r²SCAN+SOC gives tetragonal ordered AlSb₀.₅As₀.₅ (P4/mmm) a D(E) averaged from about 0.2 eV below to about 0.2 eV above EF of 0.481 states/eV per atom and a mean Fermi speed of 6.133 10⁵ m/s.
r²SCAN+rVV10 gives monoclinic Na₂PuSe₃ (C2/m) an avg. Bader vol. (Na) of 9.6 Å3, an avg. Bader vol. (Pu) of 19.9 Å3 and an avg. Bader vol. (Se) of 38.0 Å3.
r²SCAN+rVV10 with HSE06 band edges predicts that a Cl-on-S substitution in triclinic Nb₂S₉ (P1̄) (on the 2i (0.4, 0.09, 0.21) site) has an emission FWHM at 300 K for electron capture in charge state 0 of 0.25 eV.
DFT-r2SCAN gives monoclinic Au₂Cu₄Y₃ (C2/m) an optical reflectivity R at 450 nm of 39 %, an optical reflectivity R at 550 nm of 70 %, an optical reflectivity R at 633 nm of 75 % and an optical reflectivity R at 650 nm of 76 %.
r²SCAN shifted to the HSE06 gap predicts that trigonal F₆GaInMg (P312) has a RI (long-wavelength limit) of 1.57, an electronic part of the relative permittivity (εel) of 2.47, a RI at 589 nm of 1.60, a birefringence Δn at long wavelengths of 0.014, a birefringence (λ = 589 nm) of 0.020 and an Abbe no. of 25.
DFT-HSE06 gives Li2AgThCl8 (P-1) a calculated Eg^dir of 1.60 eV and a calculated Eg (with SOC) of 1.56 eV.
DFT-r2SCAN gives EuNi2Cu3 (P6/mmm) an absorption cross section per particle volume (C_abs/V) for a small sphere immersed in water, 400 to 700 nm of 18 μm²/μm³ and an absorption cross section per particle volume (C_abs/V) for a small sphere immersed in water, 700 to 1350 nm of 5.0 μm²/μm³.
DFT-r2SCAN gives rhombohedral Ca₂O₆SnZr (R3) a shear modulus of 81.3 GPa, a Young's modulus of elasticity of 209 GPa, a Poisson coefficient of 0.28, a calculated density of 4.95 g cm⁻³, a bulk modulus of 156 GPa and a universal anisotropy index (5G_V/GR + KV/KR − 6) of 0.15.
r²SCAN+rVV10 gives Ba2AlPuS5 (Cmc21) a volume per atom of 26.4 Å³/atom.
HSE06 with spin–orbit coupling predicts that electrons in TaMnCoAl (F-43m) has a Seebeck coefficient S at T = 900 K and doping concentration 1e+18 cm⁻³ of -809 uV/K, a Seebeck coefficient S at T = 900 K and doping concentration 1e+19 cm⁻³ of -665 uV/K, a Seebeck coefficient S at T = 900 K and doping concentration 1e+20 cm⁻³ of -468 uV/K and a Seebeck coefficient S at T = 900 K and doping concentration 1e+21 cm⁻³ of -281 uV/K.
DFT-r2SCAN predicts that orthorhombic BaGeIn₂Zn (Imm2) has an absolute value of eQV_zz/h at the zinc nucleus of 7.32 MHz, a highest-frequency Zn NQR line of 2.03 MHz, an electric field gradient Vzz at Ge of -2.92 ×10²¹ V/m², an EFG asymmetry parameter η at the Ge site of 0.37, an absolute value of eQV_zz/h at the germanium nucleus of 13.9 MHz and a highest-frequency Ge NQR line of 2.28 MHz.
DFT-HSE06 predicts that quadruple perovskite CeCu3Fe4O12 (Im-3) has a maximum absolute local magnetic moment on Fe (atomic-sphere integration) of 3.95 μB and a maximum absolute local magnetic moment on Cu (atomic-sphere integration) of 0.42 μB.
DFT-r2SCAN predicts that tetragonal SnTiZr₂ (P4/mmm) has a total DOS at the Fermi energy calculated with SOC of 0.87 per eV per atom.
r²SCAN with spin–orbit coupling gives holes in CuBSeS (Cc) a maximum PF/τ at 300 K with a Seebeck coefficient of at least 100 μV/K in magnitude of 5.7 ×10¹⁰ W/(m K² s).
r²SCAN+rVV10 predicts that cubic cadmium sulfide (F4̄3m) has a calculated density of 4.79 g cm⁻³, a formation energy ΔEcp relative to the most competing phases of -393 meV/atom and an atomization energy per atom of 2.99 eV atom⁻¹. In the lab, CdS (F-43m) shows a density of 4.82 g/cm³ (cubic). In the lab, CdS (P63mc) shows a cohesive energy of 2.84 eV per atom (heats of formation).
r²SCAN+U gives grattarolaite (Fe3O3(PO4)) (R3m) an axial strain εa (%) at a volume strain of 1% of 0.41 and a percent expansion of the c axis for 1% volume expansion of 0.18.